First-principles data

Formula	Space group	Method	Result
IrAuB	Fddd	DFT (r2SCAN)	nearest-neighbour Ir–B distance 2.15 Å; nearest-neighbour Au–B distance 2.39 Å
Bi3CuO6	P21	r²SCAN+U	oxygen 2p occupation number per atom 5.0; occupied O 2p band centre relative to the VBM -3.28 eV